DFT results

[N12] orthorhombic In2TeSe (Ima2): volume of the unit cell = 472.4 Å³, number of formula units Z = 4